{"formula": "griceite (lithium fluoride)", "xc": "LDA", "unit cell volume [Å³]": 59.89, "number of formula units Z": 4}